Compound, Symmetry, Theory, Calculated energy difference ΔE (absorption onset minus band gap) [eV], Photon energy at which the direct absorption coefficient reaches 10 μm⁻¹ [eV], Absorption coefficient at 589 nm from direct transitions [per μm], Maximum theoretical PV efficiency for a 0.5-micrometer-thick absorber (direct absorption only) [%]
Np₂RbCl₆, P1̄, r²SCAN+rVV10 shifted to the HSE06 gap, 0.11, 3.26, 0.00, 11.5